Hf2Ti3Ga4 [P21/c] by DFT (r2SCAN) -> energy above hull 0.0 meV/atom, cohesive energy 4.80 eV/atom, states at Fermi level 0.56 per eV per atom, unenhanced Sommerfeld coefficient 11.79 mJ/(mol K²), density 8.32 g/cm³, formation energy with spin-orbit coupling -0.562 eV/atom
CoTeO4 [No. 14] by r2SCAN+U -> vibrational entropy (50 K) 4.2 J/(mol K), vibrational entropy (100 K) 21.0 J/(mol K), vibrational entropy (200 K) 64.2 J/(mol K), vibrational entropy (298 K) 103.8 J/(mol K), vibrational entropy (600 K) 192.0 J/(mol K), vibrational entropy (1000 K) 264.0 J/(mol K)
ZrNbGa [P4/nmm] by DFT (r2SCAN) -> energy above hull 9 meV/atom, cohesive energy 5.49 eV/atom, states at Fermi level 0.81 per eV per atom, unenhanced Sommerfeld coefficient 5.70 mJ/(mol K²), density 7.42 g/cm³
SnMnPd2 [No. 123] by DFT (r2SCAN) -> energy above hull 49 meV/atom, cohesive energy 4.15 eV/atom, states at Fermi level 0.39 per eV per atom, unenhanced Sommerfeld coefficient 3.68 mJ/(mol K²), density 9.72 g/cm³, formation energy with spin-orbit coupling -0.474 eV/atom
Cu3CeCl8 [No. 12] by r2SCAN+rVV10 -> energy above hull 84 meV/atom, cohesive energy 3.62 eV/atom, states at Fermi level 0.82 per eV per atom, unenhanced Sommerfeld coefficient 23.0 mJ/(mol K²), density 3.70 g/cm³
V2MoTe6 [C2/m] by PBEsol+DMFT -> electronic heat capacity coefficient γ 6.831 mJ/(mol K²)
SrCaAg [Pnma] by DFT (r2SCAN) -> energy above hull 8 meV/atom, cohesive energy 2.46 eV/atom, states at Fermi level 0.73 per eV per atom, unenhanced Sommerfeld coefficient 5.16 mJ/(mol K²), density 3.84 g/cm³
Co2Sc3Mg [No. 123] by PBEsol+DMFT -> electronic heat capacity coefficient γ 17.856 mJ/(mol K²)
SrI2 [Pnma] by r2SCAN+rVV10 -> isochoric heat capacity (50 K) 48.6 J/(mol K), isochoric heat capacity (100 K) 66.3 J/(mol K), isochoric heat capacity (200 K) 72.6 J/(mol K), isochoric heat capacity (298 K) 73.8 J/(mol K), isochoric heat capacity (600 K) 74.7 J/(mol K), isochoric heat capacity (1000 K) 74.7 J/(mol K); vs experimental value: SrI2 (Pbca): heat capacity 78 J/(mol K) (298 K)
VAlO4 [No. 20], element: V by harmonic phonons in HSE06 (as a correction to r2SCAN's) -> ratio of the lowest phonon gap's upper edge to its lower (1 if there is no gap) by HSE06 1.08, zero-point energy by HSE06 84.0 meV per atom, vibrational entropy at 298 K by HSE06 118.8 J/(mol K), harmonic heat capacity at 298 K by HSE06 102.0 J/(mol K), mean frequency of V's vibrations by HSE06 455 cm⁻¹, mean force constant of V by HSE06 913 N/m
AlCuCo2 [No. 123] by PBEsol+DMFT -> electronic heat capacity coefficient γ 36.248 mJ/(mol K²)
BiGa2Y5 [No. 140] by DFT (r2SCAN) -> energy above hull 5 meV/atom, cohesive energy 4.28 eV/atom, states at Fermi level 0.71 per eV per atom, unenhanced Sommerfeld coefficient 13.44 mJ/(mol K²), density 6.07 g/cm³, formation energy with spin-orbit coupling -0.698 eV/atom
K2SnO6H6 [No. 148] by DFT (r2SCAN) -> isochoric heat capacity (50 K) 44 J/(mol K), isochoric heat capacity (100 K) 104 J/(mol K), isochoric heat capacity (200 K) 176 J/(mol K), isochoric heat capacity (298 K) 219 J/(mol K), isochoric heat capacity (600 K) 284 J/(mol K), isochoric heat capacity (1000 K) 316 J/(mol K)
Zn3Ni2Zr [No. 191] by DFT (r2SCAN) -> energy above hull 0.0 meV/atom, cohesive energy 3.59 eV/atom, states at Fermi level 0.73 per eV per atom, unenhanced Sommerfeld coefficient 10.26 mJ/(mol K²), density 8.01 g/cm³
Nb2Ta2Ti3 [No. 12] by DFT (r2SCAN) -> energy above hull 60 meV/atom, cohesive energy 6.06 eV/atom, states at Fermi level 1.54 per eV per atom, unenhanced Sommerfeld coefficient 25.41 mJ/(mol K²), density 9.30 g/cm³, formation energy with spin-orbit coupling 0.053 eV/atom
compound Ag3Sn by DFT (r2SCAN) -> volume change on forming from the elements -5.20 %, heat of formation -5.16 kJ/mol, energy above competing phases -5.2 kJ/mol
CeLi4P2 [No. 166] by DFT (r2SCAN) -> energy above hull 18 meV/atom, cohesive energy 3.39 eV/atom, states at Fermi level 0.29 per eV per atom, unenhanced Sommerfeld coefficient 4.76 mJ/(mol K²), density 3.26 g/cm³
AgBaSb [No. 187] by PET-OMAD-S (machine-learned potential) -> lowest optical phonon at the zone centre (negative if imaginary) 57.49 cm⁻¹, mean linear thermal expansion coefficient at 300 K 19.61 10⁻⁶/K, thermal expansion coefficient across the c axis at 300 K 12.72 10⁻⁶/K, thermal expansion coefficient along the c axis at 300 K 33.37 10⁻⁶/K, mean Grüneisen parameter at 300 K 1.754, heat capacity at constant pressure at 300 K 75.81 J/(mol K)
RuNi3Sb3 [No. 4] by PET-MAD, harmonic, at constant volume, on a structure that the potential relaxed and DFT didn't -> harmonic heat capacity at 298 K by a learned potential 166.6 J/(mol K)
Mo3Ta [No. 123] by PET-OMAD-S (machine-learned potential) -> entropy at 298.15 K 121.28 J/(mol K)
spinel Ti2MgO4, +2% [001] uniaxial strain, lateral dimensions fixed by PBEsol+DMFT -> electronic heat capacity coefficient γ 21.861 mJ/(mol K²)
Sn3In5 [No. 123] by DFT (r2SCAN) -> cohesive energy 2.64 eV/atom, states at Fermi level 0.46 per eV per atom, unenhanced Sommerfeld coefficient 8.64 mJ/(mol K²), density 7.21 g/cm³, formation energy with spin-orbit coupling 0.088 eV/atom
Al-La-Nb-O glass (cation ratio Al:La:Nb = 61:27:12) by r2SCAN+rVV10 (remark: a learned potential made the glass) -> vibrational entropy at 300 K 2.13 k_B per atom, zero-point energy 77.5 meV/atom
CoMgSb6 [No. 2] by PET-MAD, harmonic, at constant volume, on a structure that the potential relaxed and DFT didn't -> harmonic heat capacity at 298 K by a learned potential 191.2 J/(mol K)